Computed values

- AlIn₃Mg₆ (space group P3̄m1): r²SCAN CIELAB lightness L* 94, CIELAB red-green coordinate a* 0.00, CIELAB b* (+ yellow, − blue) -1, chroma in the CIE L*a*b* colour space 1